DFT results

Compound  Space group  System  Method  Remark  Result
scheelite-type VLuO4  -  Lu_i defect, at the allowed chemical potentials that minimize its formation energy  r²SCAN with HSE06 band edges  -  formation energy (charge +3, Fermi level at VBM) -3.54 eV; formation energy (charge +1, Fermi level at VBM) 1.92 eV; formation energy (charge 0, Fermi level at VBM) 5.21 eV
spinel In2ZnO4  Fd-3m  O_i defect, at the allowed chemical potentials that minimize its formation energy  r²SCAN with HSE06 band edges  -  formation energy (charge +1, Fermi level at VBM) 1.72 eV; formation energy (charge 0, Fermi level at VBM) 3.12 eV; formation energy (charge -1, Fermi level at VBM) 6.66 eV; formation energy (charge -2, Fermi level at VBM) 9.98 eV
argyrodite-type TaAg7S6  Pc  Cl_S defect, 2a site at x = 0.94, y = 0.25, z = 0.36, growth conditions giving the lowest defect formation energy  r²SCAN with HSE06 band edges  -  formation energy (charge +1, Fermi level at VBM) -0.20 eV; formation energy (charge 0, Fermi level at VBM) 1.46 eV; formation energy (charge -1, Fermi level at VBM) 3.28 eV
monoclinic Ag5LaBa2S6  C2/m  Mg_La defect, at the allowed chemical potentials that minimize its formation energy  r²SCAN with HSE06 band edges  further charges may be stable  formation energy (charge +1, Fermi level at VBM) 1.14 eV; formation energy (charge -1, Fermi level at VBM) 1.41 eV
Ag2CdSiTeSe3  Cm  F on Se's site, site 2a at 0.85 0 0.7, in the growth that favours it most  r²SCAN+rVV10 with HSE06 band edges  -  formation energy (charge +1, Fermi level at VBM) 0.66 eV; formation energy (charge 0, Fermi level at VBM) 1.86 eV; formation energy (charge -1, Fermi level at VBM) 3.20 eV
rhombohedral GaInZnO4  R3m  Sb_Zn defect, at the allowed chemical potentials that minimize its formation energy  r²SCAN with HSE06 band edges  further charges may be stable  formation energy (charge +3, Fermi level at VBM) -5.56 eV; formation energy (charge +2, Fermi level at VBM) -3.34 eV; formation energy (charge +1, Fermi level at VBM) -1.14 eV
rhombohedral SnS2  R-3m  Va_Sn defect, Wyckoff position 6c at (0, 0, 0.44), growth conditions giving the defect its lowest formation energy  r²SCAN+rVV10 with HSE06 band edges  -  formation energy (charge +4, Fermi level at VBM) -1.50 eV; formation energy (charge +1, Fermi level at VBM) 1.30 eV; formation energy (charge 0, Fermi level at VBM) 2.24 eV; formation energy (charge -1, Fermi level at VBM) 5.00 eV; formation energy (charge -2, Fermi level at VBM) 6.66 eV; formation energy (charge -3, Fermi level at VBM) 9.09 eV
Li2ZnSnSe4  Pc  Mg on Li's site, site 2a at 0.25 0.34 0.76, in the growth that favours it most  r²SCAN with HSE06 band edges  -  formation energy (charge +1, Fermi level at VBM) -1.09 eV; formation energy (charge -1, Fermi level at VBM) 3.11 eV
MoSeS  P-6m2  interstitial S, in the growth that favours it most  r²SCAN+rVV10 with HSE06 band edges  further charges may be stable  formation energy (charge 0, Fermi level at VBM) 3.43 eV; formation energy (charge -1, Fermi level at VBM) 5.02 eV; formation energy (charge -2, Fermi level at VBM) 6.08 eV
monoclinic ZnMg2Te3  Cc  Zn_Mg defect, 4a site at x = 0.0, y = 0.25, z = 0.5, growth conditions giving the lowest defect formation energy  r²SCAN+rVV10 with HSE06 band edges  -  formation energy (charge 0, Fermi level at VBM) 0.05 eV; formation energy (charge -1, Fermi level at VBM) 3.51 eV; formation energy (charge -2, Fermi level at VBM) 6.28 eV
monoclinic Al4Y2Sr6O15  C2  Va_O defect, Wyckoff position 4c at (0.07, 0.61, 0.69), growth conditions giving the defect its lowest formation energy  r²SCAN with HSE06 band edges  further charges may be stable; From another starting structure this defect rearranged the whole cell, so a lower form exists, its energies are upper limits, and its levels may be wrong  formation energy (charge +1, Fermi level at VBM) -3.24 eV; formation energy (charge 0, Fermi level at VBM) 0.50 eV
orthorhombic Sr2PO3N  Pnma  O_i defect, at the allowed chemical potentials that minimize its formation energy  r²SCAN with HSE06 band edges  -  formation energy (charge 0, Fermi level at VBM) 3.60 eV; formation energy (charge -1, Fermi level at VBM) 7.31 eV; formation energy (charge -2, Fermi level at VBM) 9.57 eV
columbite-type V2ZnO6  -  vanadium self-interstitial, at the allowed chemical potentials that minimize its formation energy  r²SCAN with HSE06 band edges  further charges may be stable  formation energy (charge -1, Fermi level at VBM) 5.98 eV
orthorhombic GaLa3O6  Cmc2_1  Mg_Ga defect, at the allowed chemical potentials that minimize its formation energy  r²SCAN with HSE06 band edges  -  formation energy (charge +1, Fermi level at VBM) 2.11 eV; formation energy (charge 0, Fermi level at VBM) 1.59 eV; formation energy (charge -1, Fermi level at VBM) 2.59 eV
rhombohedral ZnCd4S5  R3m  Ho_Cd defect, 3a site at x = 0, y = 0, z = 0, growth conditions giving the lowest defect formation energy  r²SCAN with HSE06 band edges  -  formation energy (charge +1, Fermi level at VBM) -0.85 eV; formation energy (charge 0, Fermi level at VBM) 1.32 eV
wurtzite MgSe  P63mc  interstitial Se, in the growth that favours it most  r²SCAN+rVV10 with HSE06 band edges  -  formation energy (charge +3, Fermi level at VBM) 0.93 eV; formation energy (charge +2, Fermi level at VBM) 0.41 eV; formation energy (charge +1, Fermi level at VBM) 0.84 eV; formation energy (charge 0, Fermi level at VBM) 1.51 eV; formation energy (charge -2, Fermi level at VBM) 6.92 eV
trigonal GaHgTlF6  P312  Va_F defect, at the allowed chemical potentials that minimize its formation energy  r²SCAN with HSE06 band edges  further charges may be stable  formation energy (charge +1, Fermi level at VBM) -0.72 eV
2H-WS2  P6_3/mmc  Va_S defect, at the allowed chemical potentials that minimize its formation energy  r²SCAN+rVV10 with HSE06 band edges  -  formation energy (charge 0, Fermi level at VBM) 1.92 eV; formation energy (charge -1, Fermi level at VBM) 3.16 eV; formation energy (charge -2, Fermi level at VBM) 4.97 eV
cubic AlN  F-43m  vanadium on the Al site, at the allowed chemical potentials that minimize its formation energy  r²SCAN with HSE06 band edges  -  formation energy (charge +2, Fermi level at VBM) -3.01 eV; formation energy (charge 0, Fermi level at VBM) 1.79 eV; formation energy (charge -1, Fermi level at VBM) 6.57 eV
double perovskite PtZnLa2O6  -  Li_Zn defect, at the allowed chemical potentials that minimize its formation energy  r²SCAN with HSE06 band edges  further charges may be stable  formation energy (charge 0, Fermi level at VBM) 0.51 eV; formation energy (charge -1, Fermi level at VBM) 0.94 eV
sillenite TiBi12O20  -  Va_Bi defect, at the allowed chemical potentials that minimize its formation energy  r²SCAN with HSE06 band edges  -  formation energy (charge +2, Fermi level at VBM) 2.19 eV; formation energy (charge +1, Fermi level at VBM) 2.76 eV; formation energy (charge 0, Fermi level at VBM) 3.88 eV; formation energy (charge -3, Fermi level at VBM) 7.35 eV
cubic CaF2  -  Sc_Ca defect, at the allowed chemical potentials that minimize its formation energy  r²SCAN with HSE06 band edges  -  formation energy (charge +1, Fermi level at VBM) -6.82 eV; formation energy (charge 0, Fermi level at VBM) 0.77 eV; formation energy (charge -1, Fermi level at VBM) 10.16 eV; formation energy (charge -2, Fermi level at VBM) 20.03 eV
triclinic TiBa4N4  P-1  Fe_Ti defect, in equilibrium with the competing phases the host would decompose into  r²SCAN with HSE06 band edges  further charges may be stable  formation energy (charge -3, Fermi level at VBM) 6.43 eV
alpha-SnSe  Pnma  Sn on Se's site, in the growth that favours it most  r²SCAN+rVV10 with HSE06 band edges  further charges may be stable  formation energy (charge +4, Fermi level at VBM) 0.47 eV; formation energy (charge +3, Fermi level at VBM) 0.95 eV; formation energy (charge +2, Fermi level at VBM) 1.27 eV; formation energy (charge +1, Fermi level at VBM) 1.28 eV; formation energy (charge -1, Fermi level at VBM) 2.11 eV
hexagonal GaSr3N3  P6_3/m  La_Sr defect, at the allowed chemical potentials that minimize its formation energy  r²SCAN with HSE06 band edges  -  formation energy (charge +1, Fermi level at VBM) -1.40 eV; formation energy (charge 0, Fermi level at VBM) 0.00 eV
cubic Zn3CdS4  P-43m  S_i defect, at the allowed chemical potentials that minimize its formation energy  r²SCAN with HSE06 band edges  -  formation energy (charge +2, Fermi level at VBM) 0.81 eV; formation energy (charge +1, Fermi level at VBM) 1.32 eV; formation energy (charge 0, Fermi level at VBM) 2.00 eV; formation energy (charge -1, Fermi level at VBM) 5.08 eV; formation energy (charge -2, Fermi level at VBM) 8.17 eV
zincblende MgS  -  Al_Mg defect, at the allowed chemical potentials that minimize its formation energy  r²SCAN with HSE06 band edges  further charges may be stable  formation energy (charge +1, Fermi level at VBM) -2.78 eV; formation energy (charge -1, Fermi level at VBM) 5.86 eV
natrotantite (Ta4Na2O11)  -  Va_Na defect, at the allowed chemical potentials that minimize its formation energy  r²SCAN with HSE06 band edges  further charges may be stable  formation energy (charge +1, Fermi level at VBM) 1.49 eV; formation energy (charge -1, Fermi level at VBM) 2.82 eV
monoclinic OsSbSe  P2_1/c  F_Se defect, at the allowed chemical potentials that minimize its formation energy  r²SCAN with HSE06 band edges  -  formation energy (charge +1, Fermi level at VBM) 2.38 eV; formation energy (charge 0, Fermi level at VBM) 3.21 eV; formation energy (charge -1, Fermi level at VBM) 4.10 eV; formation energy (charge -2, Fermi level at VBM) 5.76 eV; formation energy (charge -3, Fermi level at VBM) 7.19 eV
ScAl3C3  P63/mmc  Zr on Sc's site, in the growth that favours it most  r²SCAN with HSE06 band edges  -  formation energy (charge +1, Fermi level at VBM) -0.59 eV; formation energy (charge 0, Fermi level at VBM) 0.15 eV; formation energy (charge -1, Fermi level at VBM) 1.07 eV; formation energy (charge -2, Fermi level at VBM) 2.08 eV; formation energy (charge -3, Fermi level at VBM) 3.22 eV
orthorhombic MgB2C2  Cmce  C_i defect, at the allowed chemical potentials that minimize its formation energy  r²SCAN with HSE06 band edges  further charges may be stable  formation energy (charge 0, Fermi level at VBM) 3.56 eV; formation energy (charge -1, Fermi level at VBM) 4.31 eV; formation energy (charge -2, Fermi level at VBM) 5.51 eV
monoclinic HfCu2Te2S  C2/m  Al_Hf defect, at the allowed chemical potentials that minimize its formation energy  r²SCAN with HSE06 band edges  -  formation energy (charge 0, Fermi level at VBM) 0.90 eV; formation energy (charge -1, Fermi level at VBM) 0.92 eV